Calculated properties

DFT-r2SCAN run on MnGaN2 (P-4m2) finished: cell volume V (Z = 1) = 46.48 Å³
DFT-r2SCAN run on BaNiZnF6 (P312) finished: volume of the conventional unit cell = 137.6 Å³, number of atoms in the cell = 9
DFT-PBEsol run on CuAu-ordered GaInSb2 (P-4m2) finished: unit-cell volume = 126.2 Å³, number of atoms in the cell = 4, volume per atom = 31.55 Å³
rVV10 run on AcSbOSe2 (P4/nmm) finished: volume of the conventional unit cell = 263.1 Å³, number of formula units Z = 2
DFT-r2SCAN run on La5Ge2Bi (I4/mcm) finished: cell volume V (Z = 4) = 1019 Å³
DFT (LDA) run on chalcopyrite GaCuS2 finished: volume of the unit cell (Z = 4) = 287.7 Å³
PBE+U run on InNi6Gd12 (Im-3) finished: unit cell volume = 956.1 Å³, number of atoms in the cell = 38, volume per atom = 25.16 Å³
r2SCAN+rVV10 run on BiAsO4 (P21/c) finished: conventional cell volume = 318.5 Å³, number of atoms in the cell = 24
DFT-PBEsol run on Cu2Sb3 (R-3c) finished: unit cell volume (hexagonal axes) = 631.2 Å³, number of formula units Z = 6
DFT (LDA) run on PtSn2HfS8 (P3m1) finished: cell volume = 247.1 Å³, number of formula units Z = 1
DFT-r2SCAN run on Mo6Ti30BaN39 (P-31m) finished: volume of the conventional unit cell (76 atoms) = 785.1 Å³
DFT-HSE06 run on Ni5V (F-43m) finished: unit cell volume (Z = 4) = 263.7 Å³
DFT-r2SCAN run on CaN4 (Cmmm) finished: volume of the conventional unit cell = 175.8 Å³, number of atoms in the cell = 10
PET-MAD (a learned potential that was trained on r2SCAN), at its own relaxed structure and not DFT's run on B2 YAu (Pm-3m) finished: conventional cell volume (2 atoms) = 46.62 Å³
vdW-DF3-opt1 run on MgSc2In3 (P2/m) finished: unit cell volume (Z = 1) = 129.9 Å³, volume per atom = 21.66 Å³
DFT-r2SCAN run on SnGa4Sb2Se (I-42m) finished: conventional cell volume (16 atoms) = 446.1 Å³, volume per atom = 27.88 Å³
r2SCAN+rVV10 run on MnCs2Se2 (P42/m) finished: volume of the conventional unit cell = 1800 Å³, number of atoms in the cell = 40
DFT-PBEsol run on Al2Sc2YN5 (R-3m) finished: cell volume V (hexagonal axes, 30 atoms) = 319.0 Å³
DFT-PBEsol run on AlLaS2 (Pm) finished: cell volume V = 85.60 Å³, number of formula units Z = 1
DFT-r2SCAN run on Mn6WNb (Cm) finished: volume of the unit cell = 647.5 Å³, number of atoms in the cell = 48
TM run on Sc2PBi (P63/mmc) finished: unit cell volume = 176.0 Å³, number of atoms in the cell = 8, volume per atom = 21.99 Å³
DFT-r2SCAN run on tetragonal TiH2 finished: unit cell volume (6 atoms) = 42.60 Å³
DFT-r2SCAN run on NaGeH3 (P21/m) finished: unit cell volume = 138.4 Å³, number of formula units Z = 2
DFT-PBEsol run on CuCo8 (I4/mmm) finished: volume of the unit cell (18 atoms) = 188.9 Å³
AM05 run on CdB2GeO6 (R-3) finished: conventional cell volume (hexagonal axes) = 294.8 Å³, number of atoms in the cell = 30, volume per atom = 9.825 Å³
DFT-r2SCAN run on GaMgLi2 (P-43m) finished: unit cell volume = 271.2 Å³, number of atoms in the cell = 16
DFT-r2SCAN run on Sc2MgS3 (P-3m1) finished: cell volume V = 106.3 Å³, number of formula units Z = 1, volume per atom = 17.72 Å³
DFT-r2SCAN run on CoFe7 (Im-3m) finished: unit-cell volume = 184.9 Å³, number of formula units Z = 2
DFT-r2SCAN run on Al4InBAs6 (Cm) finished: unit cell volume (24 atoms) = 532.5 Å³
DFT-PBE run on VGeO4 (Cmmm) finished: volume of the unit cell (12 atoms) = 119.2 Å³
DFT-PBEsol run on Ag2ZnMgCs2S4 (C222) finished: unit cell volume = 517.6 Å³, number of formula units Z = 2, volume per atom = 25.88 Å³
DFT-r2SCAN run on ScNiGa (Pnma) finished: unit cell volume = 186.5 Å³, number of formula units Z = 4